DFT results

We ran r²SCAN+rVV10 on Rb2CaSnPo4 [I-42m] and found that its bulk modulus is 17 GPa. Experiment gives Li2O (Pnma) a bulk modulus of 188 GPa (anti-cottunite). We ran r²SCAN on Li2O [Pnma] and found that its bulk modulus is 80 GPa. We ran r²SCAN on hexagonal NiSe [P63/mmc] and found that its bulk modulus is 125 GPa. When MnFeO3(OH) [Pmn21, No. 31] is calculated with r²SCAN+U, the bulk modulus is 181 GPa. We ran GGA-PBEsol on NbAl [I41/amd, No. 141] and found that its bulk modulus is 153 GPa. When BaNiF5 [C2/m, No. 12] is calculated with r²SCAN+U, the bulk modulus is 54 GPa. When BeZnS2 [P3m1, No. 156] is calculated with GGA-PBEsol, the bulk modulus is 85 GPa. When InSc2N3 [I-4m2, No. 119] is calculated with GGA-PBEsol, the bulk modulus is 144 GPa.